First-principles data

We ran r²SCAN, harmonic, at constant volume on RbPaO3 (Pm-3m) and found that its molar heat capacity at constant volume at 298 K (harmonic, r²SCAN) is 109.5 J/(mol K).
When half-Heusler YNiBi (F-43m) is calculated with r²SCAN, harmonic, at constant volume, the molar heat capacity at constant volume at 298 K (harmonic, r²SCAN) is 72.0 J/(mol K).
We ran r²SCAN+rVV10, harmonic, at constant volume on VS2 (P63/mmc) (remark: relaxed again to a volume 9% larger than its try's) and found that its molar heat capacity at constant volume at 298 K (harmonic, r²SCAN) is 63.9 J/(mol K).
When MgAgAs-type TiPtGe is calculated with r²SCAN, harmonic, at constant volume, the molar heat capacity at constant volume at 298 K (harmonic, r²SCAN) is 69.3 J/(mol K).
We ran r²SCAN+rVV10, harmonic, at constant volume on P4S3 (Pnma) and found that its molar heat capacity at constant volume at 298 K (harmonic, r²SCAN) is 146.3 J/(mol K). Measurements on P4S3 (A) find a heat capacity of 38.867 cal/(mol K) (298 K).
We ran r²SCAN, harmonic, at constant volume on LiB6C (Immm) and found that its molar heat capacity at constant volume at 298 K (harmonic, r²SCAN) is 89.6 J/(mol K).
We ran r²SCAN, harmonic, at constant volume on NiPt7Si8 (Pm) and found that its molar heat capacity at constant volume at 298 K (harmonic, r²SCAN) is 358 J/(mol K).
We ran r²SCAN, harmonic, at constant volume on ordered Zr0.75Ti0.25B2 (P6/mmm) and found that its molar heat capacity at constant volume at 298 K (harmonic, r²SCAN) is 46.8 J/(mol K).
When FeB2 (Pnma) is calculated with r²SCAN, harmonic, at constant volume, the molar heat capacity at constant volume at 298 K (harmonic, r²SCAN) is 47.1 J/(mol K).
When La4N3F (Cmmm) is calculated with r²SCAN+rVV10, harmonic, at constant volume, the molar heat capacity at constant volume at 298 K (harmonic, r²SCAN) is 182.4 J/(mol K).
When CrN2 (P63/mmc) is calculated with r²SCAN, harmonic, at constant volume, the molar heat capacity at constant volume at 298 K (harmonic, r²SCAN) is 39.9 J/(mol K).
We ran r²SCAN+rVV10, harmonic, at constant volume on GeTeSe (I212121) and found that its molar heat capacity at constant volume at 298 K (harmonic, r²SCAN) is 71.1 J/(mol K).
We ran r²SCAN, harmonic, at constant volume on Pt2Sn (I4/mmm) and found that its molar heat capacity at constant volume at 298 K (harmonic, r²SCAN) is 72.3 J/(mol K).
We ran r²SCAN, harmonic, at constant volume on ordered Hf0.5Ti0.5N (P4/mmm) and found that its molar heat capacity at constant volume at 298 K (harmonic, r²SCAN) is 38.8 J/(mol K).
We ran r²SCAN, harmonic, at constant volume on HoNiBi (F-43m) (element: Ni) and found that its molar heat capacity at constant volume at 298 K (harmonic, r²SCAN) is 72.6 J/(mol K).
When YAgSb2 (P4/nmm) is calculated with r²SCAN, harmonic, at constant volume, the molar heat capacity at constant volume at 298 K (harmonic, r²SCAN) is 97.6 J/(mol K).
We ran r²SCAN, harmonic, at constant volume on NaTaO3 (R3c) and found that its molar heat capacity at constant volume at 298 K (harmonic, r²SCAN) is 99.0 J/(mol K).
When Al2Si2O7 (C2/c) is calculated with r²SCAN, harmonic, at constant volume, the molar heat capacity at constant volume at 298 K (harmonic, r²SCAN) is 165 J/(mol K).
When zinc-blende AlAs (F-43m) (element: Al) is calculated with r²SCAN+rVV10, harmonic, at constant volume, the molar heat capacity at constant volume at 298 K (harmonic, r²SCAN) is 43.8 J/(mol K). When it is measured, the heat capacity is 45.8 J/(mol K) (zincblende, single crystal).
When La2B4O9 (P-1) is calculated with r²SCAN, harmonic, at constant volume, the molar heat capacity at constant volume at 298 K (harmonic, r²SCAN) is 218 J/(mol K).
We ran r²SCAN, harmonic, at constant volume on TlV3O8 (P21/m) and found that its molar heat capacity at constant volume at 298 K (harmonic, r²SCAN) is 220 J/(mol K).
We ran r²SCAN, harmonic, at constant volume on Ba3PtSb2 (Pnma) and found that its molar heat capacity at constant volume at 298 K (harmonic, r²SCAN) is 147.6 J/(mol K).
We ran r²SCAN, harmonic, at constant volume on Zr2Ru5SiB2 (P4/mbm) and found that its molar heat capacity at constant volume at 298 K (harmonic, r²SCAN) is 214 J/(mol K).
When In2Zr3Te6 (C2/m) (element: In) is calculated with r²SCAN, harmonic, at constant volume, the molar heat capacity at constant volume at 298 K (harmonic, r²SCAN) is 268 J/(mol K).
We ran r²SCAN, harmonic, at constant volume on CaAl2O4 (P21/m) and found that its molar heat capacity at constant volume at 298 K (harmonic, r²SCAN) is 119.7 J/(mol K). In experiments on CaAl2O4 (P21/c), the heat capacity is 120.8 J/(mol K) (298.15 K).
When MgZr3N4 (Pm-3m) (element: Mg) is calculated with r²SCAN, harmonic, at constant volume, the molar heat capacity at constant volume at 298 K (harmonic, r²SCAN) is 153.6 J/(mol K).
When Hf4BN3 (Pm-3m) is calculated with r²SCAN+rVV10, harmonic, at constant volume, the molar heat capacity at constant volume at 298 K (harmonic, r²SCAN) is 155.2 J/(mol K).
When CsY2F7 (Cmmm) is calculated with r²SCAN, harmonic, at constant volume, the molar heat capacity at constant volume at 298 K (harmonic, r²SCAN) is 220 J/(mol K).
When YTa3N6 (P21/m) is calculated with r²SCAN+rVV10, harmonic, at constant volume, the molar heat capacity at constant volume at 298 K (harmonic, r²SCAN) is 182 J/(mol K).
When BaAg2GeS4 (I222) is calculated with r²SCAN+rVV10, harmonic, at constant volume, the molar heat capacity at constant volume at 298 K (harmonic, r²SCAN) is 184.8 J/(mol K).
We ran r²SCAN, harmonic, at constant volume on Sr2CaSbO6 (P21/c) and found that its molar heat capacity at constant volume at 298 K (harmonic, r²SCAN) is 207 J/(mol K).
We ran r²SCAN, harmonic, at constant volume on BiSc6S4 (Cmcm) and found that its molar heat capacity at constant volume at 298 K (harmonic, r²SCAN) is 249 J/(mol K).